DFT results

[r²SCAN] CaCe2Se2F4 (I4/mmm, tetragonal): ΔHf = -3.56 eV atom⁻¹
[r²SCAN] GaTiV3Se8 (R3m, rhombohedral): bulk modulus divided by modulus of rigidity = 1.61, compressional wave velocity = 4.55 km s⁻¹, S-wave velocity VS = 2.65 km s⁻¹, average sound velocity = 2.94 km s⁻¹, Debye temperature = 315 K, κ_min = 0.71 W/(m K)
[PET-MAD-S 1.6+D3(BJ) (machine-learned potential)] LaAg2O4 (I41/a), -0.75% biaxial strain in the (001) plane: E_strained − E_unstrained = 0.800 meV atom⁻¹, average in-plane stress (tensile positive) = -1.267 GPa
[r²SCAN] Sc2MgIr3 (Cmmm): average volume per atom = 15.9 Å^3/atom